DFT results

O8 Pb1 Re2 (No. 157) | r²SCAN | 50 K vibrational entropy 59 J/(mol K) | 100 K vibrational entropy 129 J/(mol K) | 200 K vibrational entropy 232 J/(mol K) | 298 K vibrational entropy 308 J/(mol K) | 600 K vibrational entropy 468 J/(mol K) | 1000 K vibrational entropy 598 J/(mol K)